Simulation summary

r2SCAN meta-GGA predicts that RbAg2TlSe2 (C2/m) has a volume of the conventional unit cell (48 atoms) of 1346 Å³ and a volume per atom of 28.04 Å³. DFT (PBE) gives Co (Fm-3m) a cell volume V of 43.54 Å³ and a number of atoms in the cell of 4. r2SCAN meta-GGA gives K2ZnSb(SH)S3 (P-1) a unit cell volume (Z = 2) of 445.7 Å³ and a volume per atom of 24.76 Å³. HSE06 hybrid DFT predicts that MnAlSn (I4mm) has a unit-cell volume (Z = 2) of 89.81 Å³.